First-principles data

| formula | space group | system | experiment | theory | remark | result |
|---|---|---|---|---|---|---|
| Sr₃Zn₂Si₂ | C2/m | - | - | r²SCAN | - | heat of formation -0.38 eV atom⁻¹ |
| (1 1 1) PrTeCl surface | P4/nmm | outermost layer Pr, subsurface Te, from the bulk band edges | - | HSE06 | 4f levels left out | surface electron affinity (EA) 3.69 eV |
| 4M-yttrium fluoroselenide | - | Se-on-F antisite defect, on the 2e position, fractional coordinates 0.55, 0.25, 0.04 | - | HSE06 | - | transition level (1+/1-) above Ev 1.39 eV; transition level (1+/1-) below Ec 1.66 eV |
| YGePo | P-3m1 | - | - | r²SCAN | - | heat of formation -0.82 eV atom⁻¹ |
| DyCoGa₅ | P4/mmm | - | - | r²SCAN | - | g(EF) 0.25 per eV per atom |
| W₂Ni₃Si | Amm2 | - | - | r²SCAN | - | per-atom electron population of the occupied W(5d) states 5.1; barycentre of the filled part of the W 5d band referenced to the Fermi energy -2.93 eV; per-atom electron population of the occupied Ni(3d) states 8.8; barycentre of the filled part of the Ni 3d band referenced to the Fermi energy -2.57 eV; per-atom electron population of the occupied Si(3p) states 3.0; barycentre of the filled part of the Si 3p band referenced to the Fermi energy -5.63 eV |
| CoIrPt₈ | P4/m | - | - | rVV10 | - | cell volume per atom 15.7 A^3/atom |
| CdInPSe | R3m | - | - | r²SCAN | - | highest phonon frequency at q = 0 for the cell used in the calculation 336.1 cm⁻¹ |
| NiSb2O4 | P42/mbc | (210) surface, ending in SbO2 (out of Ni2Sb2O4) over SbO2, SbO (out of SbO2), O, Ni2Sb2, O, O, 2 O (out of SbO2), 2 O (out of SbO2), Ni2Sb2O2 (out of Ni2Sb2O4) and SbO2, from the bulk band edges | - | r²SCAN+U | - | surface electron affinity (EA) 4.31 eV |
| SrYAgS3 | P21/m | - | - | r²SCAN | - | frequency of the highest polar LO mode 308 cm⁻¹ |
| MgCa₂F₆ | P3̄1m | +3% strain along [0001], no Poisson relaxation | - | r²SCAN | - | softest optical mode frequency at q = 0 (negative if unstable) -54.40 cm⁻¹; mean electronic dielectric constant ε∞ 2.057; zero-frequency electronic refractive index (directional average) 1.434; extraordinary minus ordinary refractive index -0.037 |
| La₂Fe₂S₅ | Cmc2₁ | 300 K | - | r²SCAN | - | upper cut-off frequency enclosing 50% of the integrated spectral thermal conductivity κ(ω) 42 cm⁻¹; upper cut-off frequency enclosing 90% of the integrated spectral thermal conductivity κ(ω) 146 cm⁻¹ |
| Ru₂FeAl | P4/mmm | - | - | r²SCAN | - | per-atom electron population of the occupied Ru(4d) states 7.5; barycentre of the filled part of the Ru 4d band referenced to the Fermi energy -2.52 eV; per-atom electron population of the occupied Fe(3d) states 6.4; barycentre of the filled part of the Fe 3d band referenced to the Fermi energy -3.35 eV; per-atom electron population of the occupied Al(3p) states 2.2; barycentre of the filled part of the Al 3p band referenced to the Fermi energy -3.68 eV |
| germanium ditelluride | I4̄2d | - | - | HSE06 | - | minimum direct CB1–CB2 splitting near the CBM (HSE06, up to 5 eV) 0.00 eV |
| ZnBeSe₂ | P4̄m2 | - | - | r²SCAN | - | energy above the ground-state hull 27 meV atom⁻¹; cohesive energy 3.45 eV atom⁻¹; calculated density 4.85 g/cm³ |
| CuAu-type NiPt | - | shear strain of +1.5% between the [001] and [100] directions | unstrained Pt0.5Ni0.5 (alloy, disordered fcc, Fm-3m): band gap = 0 eV (a metal, no gap) | PBEsol+DMFT | - | computed band-gap energy 0.00 eV |
| NaAg₂PuBr₆ | R3̄ | - | - | r²SCAN+rVV10 | - | absolute local spin moment on Pu including SOC 4.64 μ_B; total spin moment M_spin with spin–orbit coupling (SOC) 4.86 μB per formula unit |
| Zr₂Mn₃Ni | R3̄m | - | - | r²SCAN | - | modulus of rigidity (G) 82.5 GPa; Young modulus 198 GPa; Poisson's coefficient ν 0.20; calculated density 7.03 g/cm³; bulk modulus 109 GPa; universal anisotropy 0.09 |
| ordered Ba₀.₅Sr₀.₅Be₂N₂ | P4/mbm | - | - | r²SCAN+rVV10 | - | calculated density 4.20 g/cm³; signed distance to the hull of all other phases (positive above) 0 meV atom⁻¹; cohesive energy 5.12 eV atom⁻¹ |
| Sr₄N₂S | Cmcm | p-type transport | - | HSE06+SOC | - | thermopower at 900 K for a doping level of 1e+18 cm⁻³ 716 μV K⁻¹; thermopower at 900 K for a doping level of 1e+19 cm⁻³ 524 μV K⁻¹; thermopower at 900 K for a doping level of 1e+20 cm⁻³ 329 μV K⁻¹; thermopower at 900 K for a doping level of 1e+21 cm⁻³ 154 μV K⁻¹ |
| Rb2HfF6 | P-3m1 | (01-11) surface, ending in 2 F over F | - | r²SCAN | - | surface energy 0.20 J m-2 |
| FeV(P₂O₇)₂ | P1 | - | - | r²SCAN+U and HSE06 | signs depend on the cell's orientation | piezoelectric constant d11 -1.4 pC/N; piezoelectric constant d12 3.1 pC/N; piezoelectric constant d13 -2.3 pC/N; piezoelectric constant d14 -1.2 pC/N; piezoelectric constant d15 4.6 pC/N; piezoelectric constant d16 6.4 pC/N |
| In₃HfBr₇ | Cm | - | - | r²SCAN+rVV10 | - | energy above the ground-state hull 56 meV atom⁻¹; cohesive energy 3.37 eV atom⁻¹; calculated density 4.73 g/cm³; heat of formation with spin-orbit effects included -1.088 eV atom⁻¹ |
| Ta3MnRu4 | Pmmm | (011) surface, ending in half a plane of MnRu over TaRu | - | r²SCAN | - | average surface energy 2.73 J m-2; mean tensile surface stress τ (in-plane average) 2.7 N/m |
| TiTa₃SSe₇ | Pm | - | - | rev-vdW-DF2 | - | heat of formation -0.90 eV atom⁻¹ |
| Mn₃W(PO₄)₆ | R3 | - | - | r²SCAN+U | - | per-atom electron population of the occupied Mn(3d) states 4.7; normalized first moment of the occupied Mn 3d projected density of states about the VBM -4.15 eV; per-atom electron population of the occupied W(5d) states 3.0; normalized first moment of the occupied W 5d projected density of states about the VBM -5.57 eV; per-atom electron population of the occupied P(3p) states 1.0; normalized first moment of the occupied P 3p projected density of states about the VBM -5.17 eV |
| ordered Ga₀.₅Al₀.₅Sb | R3m | - | - | Boltzmann equation in the hybrid HSE06 | - | HSE06 coherence fraction κC/(κP + κC) at 300 K 0.12 %; lattice thermal conductivity anisotropy ratio κ_max/κ_min at 300 K (BTE, HSE06) 1.05; HSE06 Boltzmann-transport lattice thermal conductivity κl along the poorest-conducting direction at 300 K 41.85 W/m-K; average frequency-normalised phonon broadening at 300 K at the HSE06 level 0.4 %; HSE06-BTE ⟨κl⟩ at 300 K 43.38 W/m-K |
| CsRhUS₃ | Cmcm | - | - | r²SCAN+rVV10 | - | absolute local spin moment on U including SOC 1.23 μ_B |
| BaAlF6 | R-3m | - | - | r²SCAN | - | mean local plus induced spin moment per F atom 0.17 μ_B |
| Rb₆H₅Cl | C2/m | - | - | r²SCAN+rVV10 | - | energy above the ground-state hull 11 meV atom⁻¹; cohesive energy 2.10 eV atom⁻¹; calculated density 2.72 g/cm³ |
| amorphous In19Sb19Ge13Se49 | - | - | - | r²SCAN+rVV10 | a learned potential made the glass; this method failed its lab check; its conductivities tend to be low | Allen-Feldman thermal conductivity at 300 K 0.182 W/m-K; thermal diffusivity α at 300 K 0.131 mm²/s |
| La2Ni2Ru | C2/c | - | - | r²SCAN | - | g(EF) 0.89 per eV per atom |